First-principles data

compound	space group	theory	remark	result
tetragonal tantalum beryllium carbide (Ta$_{3}$Be$_{12}$C$_{10}$)	P4/mmm	r2SCAN meta-GGA	-	net moment per formula unit 0.00 μB
Ti3Pd2PtIn3	P-62m	HISS	another spin order may be lower	magnetic moment 3.55 μB/formula unit
tetragonal lithium barium telluride (Li$_{2}$BaTe$_{2}$)	I4/mmm	r2SCAN meta-GGA	-	total magnetic moment per formula unit 0.00 μB
tetragonal lanthanum zirconium silicide (LaZrSi)	P4/nmm	r2SCAN meta-GGA	-	total magnetic moment 0.30 μB per formula unit
rocksaline MgN$_{2}$W	-	r2SCAN meta-GGA	-	total spin moment 0.00 μB per formula unit
cubic Cs2NaRhF6	Fm-3m	DFT (PBEsol)	-	total spin moment 0.00 μB/formula unit
tetragonal barium neodymium copper oxide (BaNd$_{2}$CuO$_{5}$)	P4/mbm	PBE+D3	in its own antiferromagnetic order; 4f moments left out	total spin moment 0.00 μB per formula unit
Fe3PdPt2	Cmmm	r²SCAN+rVV10	-	total magnetic moment per formula unit 10.63 μB